formula, space group, functional, remark, result
tetragonal La₄AlTe₃, "I4/mmm, no. 139", r2SCAN, -, total spin moment 0.00 μB/formula unit
monoclinic CuNiGe₃O₈, "Cm, no. 8", SOGGA, another spin order may be lower, total spin moment 3.00 μB per formula unit
CsCuMgS2, Cmme, HSE06, -, net moment 0.00 μB/formula unit
tetragonal ZrVSi, "I4/mmm, no. 139", r2SCAN, -, total spin moment 0.00 μB per formula unit
rhombohedral CrTi₂HfN₄, "R3m, no. 160", PBEsol, another spin order may be lower, magnetic moment 2.05 μB per formula unit
Ba10In2N3, C2/m, r²SCAN+rVV10, -, total spin moment 1.07 μB/formula unit
tetragonal SrCr₂P₂, "I4/mmm, no. 139", r2SCAN, -, magnetic moment 0.00 μB per formula unit
tetragonal LaPtPO, "P4/nmm, no. 129", r²SCAN+rVV10, -, total magnetic moment per formula unit 0.00 μB
rhombohedral CoNi₄, "R-3m, no. 166", r2SCAN, -, total magnetic moment 4.81 μB per formula unit
orthorhombic VNbO₄, "Pmmm, no. 47", PBE, another spin order may be lower, total spin moment 1.69 μB per formula unit
NaInGeO4, Pnma, HSE06, -, net moment per formula unit 0.00 μB
monoclinic Fe₂Pt₂PdNi₃, "C2/m, no. 12", SOGGA, another spin order may be lower, magnetic moment 9.47 μB/formula unit